Calculated properties

With DFT-PBEsol, we obtain for ordered Hg0.5Zn0.5S in Pmn2_1 (remark: doubtful: two programs disagree under PBEsol) a direction-averaged lattice contribution to the thermal conductivity at room temperature with every element isotopically pure of 2.156 W m-1 K-1.